Calculated properties

Within r2SCAN+U, La2ZnMnO6 (P21/c) is found to have a me*[100] of 1.6 m₀, an effective mass of electrons along the ab-plane normal of 1.9 m₀ and a conduction-band effective mass along b of 4.4 m₀.

Within r2SCAN+rVV10, lithium strontium iodide (Li₂SrI₄) (C2/m) is found to have a conduction-band effective mass along b of 0.40 m₀, an electron effective mass along a direction 13° from [100] of 0.65 m₀ and an electron mass 13° off the ab-plane normal of 3.2 m₀.